First-principles data

1. chalcopyrite InGaP2 [I-42d], (001) surface, ending in half a plane of InGa over 2 P, from the bulk band edges: DFT (r2SCAN) surface ionization energy 4.6 eV
2. magnesium aluminum oxide [P3m1], (112̄0) slab, a half-occupied layer of AlO₂ termination above MgAlO₂, from the bulk band edges: hybrid DFT (HSE06) surface ionization energy 8.1 eV